Simulation summary

| Crystal | Symmetry | Case | Method | Remark | E_form (EF at midgap) [eV] |
|---|---|---|---|---|---|
| ZnBaTe2O7 | Ama2, orthorhombic | S replacing O, growth environment most conducive to this defect, lattice site 8c (0.01, 0.14, 0.69) | r²SCAN with HSE06 band edges | further charges may be stable | 4.86 |
| Ge3SiO8 | P3221 | Si on Ge's site, site 6c at 0.23 0.73 0.01, in the growth that favours it most | r²SCAN with HSE06 band edges | Its formation energy is below zero at every Fermi level, so either the crystal takes up this defect in bulk, or a competing phase that would limit it isn't listed | -0.27 |
| BaZn2(AsO4)2 | P21/c | Ba vacancy, in the growth that favours it most | r²SCAN with HSE06 band edges | - | 2.45 |
| Ca2BiO6As | Cmc21, orthorhombic | vacant Ca site, at the allowed chemical potentials that minimize its formation energy | r²SCAN with HSE06 band edges | - | 1.11 |
| Ga3CuAs2Te2 | P-4m2, tetragonal | F replacing Te, at the allowed chemical potentials that minimize its formation energy | r²SCAN+rVV10 with HSE06 band edges | further charges may be stable | 2.09 |
| perovskite ScYO3 | - | Zr replacing Sc, at the allowed chemical potentials that minimize its formation energy | r²SCAN with HSE06 band edges | further charges may be stable | -1.00 |
| 2H-CuScO2 | P63/mmc | N on O's site, in the growth that favours it most | r²SCAN with HSE06 band edges | further charges may be stable | 3.19 |
| ZnCu2SiSe2S2 | C2, monoclinic | Al replacing Si, at the allowed chemical potentials that minimize its formation energy | r²SCAN with HSE06 band edges | - | 0.16 |
| zinc-blende CdSe | - | In replacing Cd, at the allowed chemical potentials that minimize its formation energy | r²SCAN+rVV10 with HSE06 band edges | further charges may be stable | -0.48 |
| rutile SnO2 | P42/mnm, tetragonal | Pd replacing Sn, at the allowed chemical potentials that minimize its formation energy | r²SCAN with HSE06 band edges | further charges may be stable | 1.15 |
| RuP3 | P-1, triclinic | O replacing P, Wyckoff position 2i (0.18, 0.05, 0.94), at the chemical potential limit that most favours the defect | r²SCAN with HSE06 band edges | further charges may be stable | 1.95 |
| HfLi2F6 | P-31m, trigonal | vacant F site, at the allowed chemical potentials that minimize its formation energy | r²SCAN with HSE06 band edges | further charges may be stable | -0.68 |
| CdCa9O10 | C2/m, monoclinic | vacant Ca site, 2a site, fractional coordinates 0, 0, 0, growth limit where the defect forms most readily | r²SCAN with HSE06 band edges | - | 0.65 |
| anorpiment (As2S3) | - | S on the As site, Wyckoff position 2i (0.19, 0.83, 0.16), at the chemical potential limit that most favours the defect | r²SCAN+rVV10 with HSE06 band edges | - | 1.14 |
| NdTlS2 | R-3m, rhombohedral | Mg replacing Nd, at the allowed chemical potentials that minimize its formation energy | r²SCAN+rVV10 with HSE06 band edges | - | -0.04 |
| BiTlTe2 | R-3m, rhombohedral | Te on the Bi site, at the allowed chemical potentials that minimize its formation energy | r²SCAN+rVV10 with HSE06 band edges | further charges may be stable | 0.39 |
| β-Sr2SiO4 | - | Li replacing Sr, at (0.31, 0.16, 0.08), Wyckoff 4e, for the growth condition that minimizes the defect's E_f | r²SCAN with HSE06 band edges | further charges may be stable | -0.29 |
| AgPS | Pnma | Br on S's site, in the growth that favours it most | r²SCAN with HSE06 band edges | - | 1.34 |
| BaPdSc2Se4 | Cmcm | Sc vacancy, in the growth that favours it most | r²SCAN with HSE06 band edges | further charges may be stable | -0.11 |
| Zn5TeSe4 | I-4m2 | Te vacancy, in the growth that favours it most | r²SCAN with HSE06 band edges | - | 1.81 |
| Si2CN4 | Aea2, orthorhombic | S replacing N, 8b position, fractional coordinates 0.03, 0.09, 0.06, equilibrated with the material's decomposition products | r²SCAN with HSE06 band edges | - | 2.45 |
| ordered ZnGeAs1.5P0.5 | C2, monoclinic | Sb replacing Ge, at the allowed chemical potentials that minimize its formation energy | r²SCAN with HSE06 band edges | - | 1.00 |
| CuLuSrS3 | Cmcm, orthorhombic | La replacing Sr, at the allowed chemical potentials that minimize its formation energy | r²SCAN with HSE06 band edges | - | 0.07 |
| Pt2Ba5O9 | P321, trigonal | vacant O site, Wyckoff site 6g, x = 0.18, y = 0.49, z = 0.47, growth conditions minimizing the defect's E_form | r²SCAN with HSE06 band edges | further charges may be stable | 1.16 |